Rb2Cr(SO4)2·6H2O (P21/c, no. 14) by HSE06 -> calculated lowest direct bandgap 3.89 eV
cubic scandia (Ia-3, no. 206), Ru interstitial defect by DD-RSH-CAM (remark: further charges may be stable) -> E(4+/3+) - E_VBM 1.07 eV, E_CBM - E(4+/3+) 6.21 eV, E(3+/2+) - E_VBM 2.19 eV, E_CBM - E(3+/2+) 5.10 eV, E(2+/+) - E_VBM 4.84 eV, E_CBM - E(2+/+) 2.45 eV